Simulation summary

Formula & Space group & Functional & Lattice constant a [Å] & Lattice constant c [Å] & Density [g/cm³] & Mean distance to the nearest neighbour [Å] \\
\hline
tetragonal RhMnTiHf & No. 99 & r²SCAN & 3.102 & 6.249 & 10.61 & 2.648 \\